DFT results

When the (101) stannite Cu₂ZnSiTe₄ surface (outermost layer a half layer of Zn, subsurface Te, from the bulk band edges) is calculated with r2SCAN+rVV10, the surface ionization potential (IP) is 4.82 eV.